compound & space group & theory & result \\
\hline
Ca3Ir4Ge13 & Pm-3n & DFT-r2SCAN & volume of the conventional unit cell (Z = 2) 739.2 Å³ \\
ordered Hf0.5Zr0.5O2 & I4_1/a & PET-OMat-S+D3(BJ) (machine-learned potential) & unit cell volume 267.9 Å³; number of atoms in the cell 24 \\
hcp Au & P6_3/mmc & DFT-PBEsol & conventional cell volume 34.09 Å³; number of atoms in the cell 2 \\
Nb4C2NCl2 & P-3m1 & vdW-DF3-opt2 & volume of the conventional unit cell (9 atoms) 124.0 Å³ \\
ordered Hf0.5Ti0.5O2 & P2/c & PET-MAD-S 1.6 (machine-learned potential) & unit-cell volume 152.4 Å³; number of atoms in the cell 12 \\
Cs2GeXeF6 & I4/mmm & r2SCAN+rVV10 & volume of the unit cell (20 atoms) 435.0 Å³ \\
Ti3RuPd4 & P4/mmm & DFT-r2SCAN & unit cell volume (Z = 1) 120.2 Å³; volume per atom 15.02 Å³ \\
FeSi-type AuBe & - & DFT-r2SCAN & cell volume V (Z = 4) 103.0 Å³ \\
Li4BaI5 & P4/nmm & DFT-r2SCAN & conventional cell volume 638.2 Å³; number of atoms in the cell 20; volume per atom 31.91 Å³ \\
wurtzite CdO & - & CHGNet 0.3.0 (machine-learned potential) & unit-cell volume (4 atoms) 68.40 Å³ \\
AgNS3 & R3m & DFT-PBEsol & unit cell volume (hexagonal axes) 280.3 Å³; number of atoms in the cell 15; volume per atom 18.68 Å³ \\
Mg2PdAl3 & R-3m & DFT-r2SCAN & unit cell volume (hexagonal axes, 18 atoms) 308.7 Å³ \\
Co3WN5 & P31m & DFT-r2SCAN & volume of the conventional unit cell (Z = 3) 264.6 Å³ \\
GaAl5As4Sb2 & Cm & PET-MAD-S 1.6 (machine-learned potential) & unit cell volume (Z = 2) 601.1 Å³; volume per atom 25.05 Å³ \\
PdCuGa2 & P4/mmm & DFT-PBEsol & unit cell volume 55.26 Å³; number of atoms in the cell 4 \\
Sn4GeSiO8 & P3m1 & DFT-PBE & volume of the unit cell (14 atoms) 234.5 Å³ \\